Calculated properties

Task: estimate the PBEsol, for the best-conducting or the mean polarisation result for Ca6Ta7N14 [R-3] (wavelength: 555, thickness: 200).
Answer: first plasmon energy Ep (best-conducting or mean polarisation) 1.63 eV

Q: What does r²SCAN, for the best-conducting or the mean polarisation give for Hf7Ge2N10 [P-3m1]?
A: The first plasmon energy Ep (best-conducting or mean polarisation) is 2.79 eV.

Q: What does PBEsol, for the best-conducting or the mean polarisation give for ZrTa2C3 [P-3m1] (wavelength: 633, thickness: 10) (remark: above a zero of ε1 at 2.15 eV that is too damped to count)?
A: The first plasmon energy Ep (best-conducting or mean polarisation) is 21.69 eV.

Q: What does r²SCAN, for the best-conducting or the mean polarisation give for Ca3LaIr [Pm-3m] (remark: above a zero of ε1 at 0.56 eV that is too damped to count)?
A: The first plasmon energy Ep (best-conducting or mean polarisation) is 5.92 eV.